formula, symmetry, functional, result
Y2CuAgSe4, Cm, r²SCAN, cell volume 395.9 Å³; number of atoms in the cell 16; volume per atom 24.74 Å³
La4ZrN5, I4, r²SCAN, cell volume 344.8 Å³; number of atoms in the cell 20
Ac2La4O8IBr, #139, r²SCAN, cell volume (32 atoms) 681.6 Å³
SrCr2Sb2, #164, PET-OMat-S (machine-learned potential), cell volume (Z = 1) 141.0 Å³; volume per atom 28.19 Å³
LiBaF3 (lithium barium fluoride), #221, r²SCAN, cell volume 64.07 Å³; number of atoms in the cell 5
Sc2Ge2Te5, #164, rev-vdW-DF2, cell volume (9 atoms) 256.8 Å³
GaInAsSb, #156, PBE0+SOC, cell volume 343.9 Å³; number of formula units Z 3
Mg2Hg, #62, r²SCAN, cell volume 249.1 Å³; number of formula units Z 4
FeCoNi4, #25, PET-OMat-S (machine-learned potential), cell volume (6 atoms) 65.59 Å³; volume per atom 10.93 Å³
LiCuSe, #194, HSE06+D3, cell volume 90.60 Å³; number of atoms in the cell 6; volume per atom 15.10 Å³
PtAu2Cl4, #12, r2SCAN+rVV10, cell volume (14 atoms) 327.3 Å³; volume per atom 23.38 Å³
V3TcMn2, #65, r²SCAN, cell volume (Z = 2) 161.4 Å³
InTaO4 (indium tantalate), #65, r²SCAN, cell volume 149.0 Å³; number of formula units Z 2
VCo3Zn2, #123, r²SCAN, cell volume 68.54 Å³; number of atoms in the cell 6
Ba(SCN)2 (barium thiocyanate), #15, r²SCAN, cell volume 611.8 Å³; number of formula units Z 4
SnPt2Se6, #162, r2SCAN+D3(BJ), cell volume (9 atoms) 215.4 Å³; volume per atom 23.93 Å³
Mn3O3(AsO4), #8, r²SCAN, cell volume 262.0 Å³; number of formula units Z 2
Bi2S3 (bismuth(III) sulfide), #164, r2SCAN+D4, cell volume (Z = 1) 133.5 Å³
CrFe3Te4, #215, CHGNet 0.3.0 (machine-learned potential), cell volume 170.4 Å³; number of atoms in the cell 8
trigonal tellurium, #152, PBE+D3, cell volume (3 atoms) 98.85 Å³; volume per atom 32.95 Å³
Cu2CdSiS4, Pmn21, revPBE, cell volume (16 atoms) 322.1 Å³
Bi4CuGeIr7Te3Se8, #146, r²SCAN, cell volume (hexagonal axes) 1504 Å³; number of formula units Z 3; volume per atom 20.89 Å³
TbNi8Si3, #15, PBE, cell volume (Z = 4) 589.0 Å³
TaNbSe5, #107, PBEsol, cell volume (Z = 2) 543.6 Å³; volume per atom 38.83 Å³
MgCdZnAs2, #142, r²SCAN, cell volume 3698 Å³; number of formula units Z 32
TiO, P-62m, GFN1-xTB (tight binding), cell volume 60.58 Å³; number of atoms in the cell 6; volume per atom 10.10 Å³
β-indium monoselenide, -, PBE+D3(BJ), cell volume 233.9 Å³; number of formula units Z 4; volume per atom 29.24 Å³
KV6Si8O24, #12, r²SCAN, cell volume (Z = 2) 925.1 Å³
CsCl-type AgLa, Pm-3m, r²SCAN, cell volume 55.50 Å³; number of formula units Z 1; volume per atom 27.75 Å³
YGa2, #191, WC, cell volume 60.82 Å³; number of formula units Z 1; volume per atom 20.27 Å³
CsAuZnTe2, #67, rev-vdW-DF2, cell volume 701.9 Å³; number of atoms in the cell 20
SrCuV2O7, Pnma, r2SCAN+U, cell volume 586.1 Å³; number of atoms in the cell 44